compound & space group & method & result \\
\hline
Ag3 Ca1 F12 Li4 & Im-3 & r²SCAN & site moments (Ag) 0.57 μB; site moments (F) 0.10 μB \\
Cr3 Pd1 Te8 & R-3m & r2SCAN+rVV10 & site moments (Pd) 0.03 μB; site moments (Cr) 2.95 μB \\
Cu1 Ni2 Pt5 Y2 & P4/mbm & r²SCAN & site moments (Ni) 0.48 μB; site moments (Cu) 0.04 μB \\
F8 Hg2 Mn1 & C2/m & r2SCAN+U & site moments (Mn) 2.50 μB \\
Ac3 Ga2 Ni1 O9 & P-3m1 & r2SCAN+U & site moments (Ni) 1.25 μB \\
Ce1 Sc1 Se3 & Cmcm & r²SCAN & site moments (Ce) 0.99 μB \\
Cr1 Se6 V3 & R3 & r²SCAN & site moments (Cr) 3.03 μB \\
Mn1 O6 Pt1 Rh1 & P-31c & r²SCAN & site moments (Pt) 0.09 μB; site moments (Rh) 0.35 μB \\
CrNiIr6 & P4/mmm & r²SCAN & site moments (Cr) -2.26 μB; site moments (Ni) 0.92 μB \\
Cs1 Cu1 F6 Rb1 & C2 & r²SCAN & site moments (Cu) 0.53 μB \\
Ni2PtCu5 & I4/mmm & r²SCAN & site moments (Ni) 0.28 μB \\
VSe2 & R-3m & r2SCAN+rVV10 & site moments (V) 1.23 μB; site moments (Se) -0.13 μB \\